{"compound": "PbO", "space_group": "P63/mmc", "system": "on the lattice of BaO", "method": "r²SCAN", "lowest optical phonon at the zone centre (negative if imaginary) [cm⁻¹]": -220.4}
{"compound": "cubic Al1 F6 Sc1", "space_group": "Fm3̄m", "method": "r²SCAN", "lowest optical phonon at the zone centre (negative if imaginary) [cm⁻¹]": -35.63, "mean electronic relative permittivity": 1.998, "long-wavelength refractive index (mean over directions)": 1.413, "birefringence (extraordinary less ordinary index)": 0.000}
{"compound": "2H-Au", "system": "ε = +1% along [112̄0], all other strain components zero", "method": "HSE12s", "lowest optical phonon at the zone centre (negative if imaginary) [cm⁻¹]": 47.12}
{"compound": "monoclinic Be4 C1 N8 Si3", "space_group": "C2", "system": "-3.6% [001] uniaxial strain", "method": "GGA-PBEsol", "lowest optical phonon at the zone centre (negative if imaginary) [cm⁻¹]": 187.0, "mean electronic relative permittivity": 4.594, "long-wavelength refractive index (mean over directions)": 2.143}
{"compound": "Al1 N1", "system": "-1.2% (101̄0) biaxial strain", "method": "GGA-PBEsol", "lowest optical phonon at the zone centre (negative if imaginary) [cm⁻¹]": 234.8, "mean lattice thermal conductivity at 300 K [W/(m K)]": 338.7, "lattice thermal conductivity across the c axis at 300 K [W/(m K)]": 346.8, "lattice thermal conductivity along the c axis at 300 K [W/(m K)]": 322.7, "mean lattice thermal conductivity at 300 K with a single isotope of each element [W/(m K)]": 339.1, "lab value": "Al1 N1 (P63mc): thermal conductivity = 2.5 W/(cm K) (single crystal, 300 K, grown by sublimation); unstrained Al1 N1 (hexagonal, P63mc): thermal conductivity = 285 W/(m K); unstrained Al1 N1 (wurtzite, P63mc): thermal conductivity = 2.85 W/(cm K) (300 K, highest measured value)"}
{"compound": "monoclinic Nb5 W1", "space_group": "C2/m", "method": "r²SCAN", "lowest optical phonon at the zone centre (negative if imaginary) [cm⁻¹]": 111.9}
{"compound": "Zr3N", "space_group": "R-3c", "method": "GGA-PBEsol", "lowest optical phonon at the zone centre (negative if imaginary) [cm⁻¹]": 108.1, "resistivity from phonons at 300 K (in the basal plane) [μΩ cm]": 64.97, "resistivity from phonons at 300 K (along c) [μΩ cm]": 41.34, "electron-phonon coupling constant λ": 0.505, "electrons' mean free path at 300 K [nm]": 2.957}
{"compound": "TiCrRu5Ir", "space_group": "Amm2", "method": "r²SCAN", "lowest optical phonon at the zone centre (negative if imaginary) [cm⁻¹]": 103.2}
{"compound": "tetragonal Ge1 Sr4 Te5", "space_group": "I4/mmm", "method": "r²SCAN", "lowest optical phonon at the zone centre (negative if imaginary) [cm⁻¹]": -137.7, "mean electronic relative permittivity": 9.534, "long-wavelength refractive index (mean over directions)": 3.088}
{"compound": "InGaAlSb3", "space_group": "Cc", "method": "r²SCAN", "lowest optical phonon at the zone centre (negative if imaginary) [cm⁻¹]": 41.91}
{"compound": "monoclinic Ag1 Au6 Ba2 Zn1", "space_group": "C2/m", "method": "MACE-MPA-0 (machine-learned potential)", "remark": "doubtful", "lowest optical phonon at the zone centre (negative if imaginary) [cm⁻¹]": 25.29}
{"compound": "tetragonal Co1 Ge4 Hf4 Ni3", "space_group": "I4̄2m", "method": "PET-OMat-S (machine-learned potential)", "lowest optical phonon at the zone centre (negative if imaginary) [cm⁻¹]": 86.66}
{"compound": "TiSnS3Se", "space_group": "Pm", "method": "r²SCAN+D3(BJ)", "remark": "doubtful", "lowest optical phonon at the zone centre (negative if imaginary) [cm⁻¹]": -78.99}
{"compound": "rhombohedral Ni₃C", "system": "+2% (101̄0) biaxial strain", "method": "HSE", "lowest optical phonon at the zone centre (negative if imaginary) [cm⁻¹]": 129.2}
{"compound": "trigonal Ag2 Fr1 Rb1 Te2", "space_group": "P3̄m1", "method": "PET-MAD-S 1.6 (machine-learned potential)", "lowest optical phonon at the zone centre (negative if imaginary) [cm⁻¹]": 32.12}
{"compound": "orthorhombic ordered Mg₀.₇₅Cd₀.₂₅O", "space_group": "Cmmm", "method": "GGA-PBEsol", "lowest optical phonon at the zone centre (negative if imaginary) [cm⁻¹]": 148.1, "mean electronic relative permittivity": 3.862, "long-wavelength refractive index (mean over directions)": 1.965}
{"compound": "orthorhombic Au1 Pd4", "space_group": "Immm", "system": "+1% (010) biaxial strain", "method": "EAM (force field)", "lowest optical phonon at the zone centre (negative if imaginary) [cm⁻¹]": 61.03}
{"compound": "Pd7Ni", "space_group": "Fm-3m", "method": "MACE-MPA-0 (machine-learned potential)", "lowest optical phonon at the zone centre (negative if imaginary) [cm⁻¹]": 70.64}
{"compound": "cubic Ni5 Ta1", "space_group": "F4̄3m", "system": "-1.2% [111] uniaxial strain", "method": "r²SCAN", "lowest optical phonon at the zone centre (negative if imaginary) [cm⁻¹]": 104.2}
{"compound": "trigonal Hf2 Se8 Sn1 Zr1", "space_group": "P3m1", "system": "under +3.6% shear between [112̄0] and [0001]", "method": "rVV10", "lowest optical phonon at the zone centre (negative if imaginary) [cm⁻¹]": 12.32}
{"compound": "cubic Ba2 Ge1 O6 Ti1", "space_group": "Fm3̄m", "method": "PET-OMat-S (machine-learned potential)", "lowest optical phonon at the zone centre (negative if imaginary) [cm⁻¹]": 104.9}
{"compound": "pyrochlore Lu₂Hf₂O₇", "space_group": "Fd3̄m", "method": "r²SCAN+D3(BJ)-ATM", "lowest optical phonon at the zone centre (negative if imaginary) [cm⁻¹]": 18.24, "mean electronic relative permittivity": 4.284, "long-wavelength refractive index (mean over directions)": 2.070, "birefringence (extraordinary less ordinary index)": 0.000}
{"compound": "FrK3Br4", "space_group": "Cmmm", "method": "GGA-PBEsol", "lowest optical phonon at the zone centre (negative if imaginary) [cm⁻¹]": 30.09, "mean electronic relative permittivity": 2.672, "long-wavelength refractive index (mean over directions)": 1.635}
{"compound": "rhombohedral Al2 As1 In3 N4", "space_group": "R3m", "system": "-1% (101̄0) biaxial strain", "method": "GGA-PBEsol", "lowest optical phonon at the zone centre (negative if imaginary) [cm⁻¹]": 41.08}
{"compound": "cubic Cd1 Ga1 Ir1 Rh1", "space_group": "F4̄3m", "method": "PET-OMat-S (machine-learned potential)", "lowest optical phonon at the zone centre (negative if imaginary) [cm⁻¹]": 132.3}
{"compound": "monoclinic Br2 Cl1 In1 Sr1", "space_group": "P2₁/m", "method": "r²SCAN", "lowest optical phonon at the zone centre (negative if imaginary) [cm⁻¹]": 28.03, "mean electronic relative permittivity": 3.538, "long-wavelength refractive index (mean over directions)": 1.881}
{"compound": "tetragonal As4 Cd2 Si1 Sn1", "space_group": "I4̄2m", "method": "HSE12s", "lowest optical phonon at the zone centre (negative if imaginary) [cm⁻¹]": 54.40}
{"compound": "α-Y₂Si₂O₇", "space_group": "P1̄", "system": "-0.5% [001] uniaxial strain", "method": "r²SCAN", "lowest optical phonon at the zone centre (negative if imaginary) [cm⁻¹]": 54.95, "mean electronic relative permittivity": 3.288, "long-wavelength refractive index (mean over directions)": 1.813, "lab value": "unstrained Y2Si2O7 (phase not stated): refractive index = 1.738 (at 589 nm, middle principal value)"}
{"compound": "orthorhombic I1 Se1 Y1", "space_group": "Pmmn", "system": "-1% (001) biaxial strain", "method": "MACE-MPA-0+D3(BJ) (machine-learned potential)", "lowest optical phonon at the zone centre (negative if imaginary) [cm⁻¹]": 40.67}
{"compound": "Co2NiAl", "space_group": "P4/mmm", "method": "r²SCAN", "lowest optical phonon at the zone centre (negative if imaginary) [cm⁻¹]": 182.3}
{"compound": "monoclinic Cl2 Hg1 S2 Sb2", "space_group": "C2/m", "method": "GGA-PBEsol", "lowest optical phonon at the zone centre (negative if imaginary) [cm⁻¹]": 21.30}
{"compound": "černýite (Cu₂CdSnS₄)", "method": "PET-MAD-S 1.6 (machine-learned potential)", "lowest optical phonon at the zone centre (negative if imaginary) [cm⁻¹]": 62.33}